Calculated properties

r2SCAN+rVV10 predicts that KNaSnS2 (C2/m) has a mean K Bader volume of 23.6 Å^3, a mean Na Bader volume of 9.5 Å^3, a mean Sn Bader volume of 35.6 Å^3 and a mean S Bader volume of 34.9 Å^3.

r2SCAN gives Sc4Rh2PtAu (R-3m) a mean Sc Bader volume of 10.3 Å^3, a mean Rh Bader volume of 23.7 Å^3, a mean Pt Bader volume of 26.1 Å^3 and a mean Au Bader volume of 25.8 Å^3.

r2SCAN predicts that BaCrN3 (P21/m) has a mean Ba Bader volume of 24.2 Å^3, a mean Cr Bader volume of 9.1 Å^3 and a mean N Bader volume of 13.9 Å^3.

r2SCAN predicts that Y2Fe3Al14 (P63/mmc) has a mean Y Bader volume of 15.9 Å^3, a mean Fe Bader volume of 29.5 Å^3 and a mean Al Bader volume of 12.6 Å^3.

r2SCAN+rVV10 gives Cs2NaBiCl6 (R-3) a mean Cs Bader volume of 39.5 Å^3, a mean Na Bader volume of 8.6 Å^3, a mean Bi Bader volume of 19.4 Å^3 and a mean Cl Bader volume of 34.1 Å^3.

r2SCAN+U+rVV10 gives C5H11MnNO6 (Cc) a mean N Bader volume of 11.1 Å^3, a mean H Bader volume of 5.7 Å^3, a mean Mn Bader volume of 10.1 Å^3, a mean C Bader volume of 7.3 Å^3 and a mean O Bader volume of 16.4 Å^3.

r2SCAN+rVV10 predicts that Cs2AuBr7 (I4/mmm) has a mean Cs Bader volume of 42.2 Å^3, a mean Au Bader volume of 19.3 Å^3 and a mean Br Bader volume of 36.2 Å^3.

r2SCAN+U predicts that Cs3Np2Cl9 (R-3c) has a mean Cs Bader volume of 40.2 Å^3, a mean Np Bader volume of 21.4 Å^3 and a mean Cl Bader volume of 35.0 Å^3.